Calculated properties

crystal; symmetry; functional; lowest optical phonon at the zone centre (negative if imaginary) [cm⁻¹]; mean linear thermal expansion coefficient at 300 K [10⁻⁶/K]; thermal expansion coefficient across the c axis at 300 K [10⁻⁶/K]; thermal expansion coefficient along the c axis at 300 K [10⁻⁶/K]; mean Grüneisen parameter at 300 K; heat capacity at constant pressure at 300 K [J/(mol K)]
BaGaSiH; P3m1; PET-OMAD-S (machine-learned potential); 112.6; 16.15; 7.513; 33.43; 1.435; 77.60